PBEsol+DMFT gives W3Ru (Pm-3n) an electronic specific heat coefficient of 11.200 mJ/(mol K²).

PBEsol+DMFT predicts that Heusler TiCo2Al (uniaxial strain ε = -1% along [110]) has an electronic specific heat coefficient of 18.160 mJ/(mol K²).

PBEsol+DMFT gives Ir3Fe (Cmcm) (biaxially strained by +2% in the (001) plane, cell otherwise fixed) an electronic specific heat coefficient of 21.472 mJ/(mol K²).

PBEsol+DMFT gives VNbFe4 (F-43m) (in the VReFe4 lattice) an electronic specific heat coefficient of 47.766 mJ/(mol K²).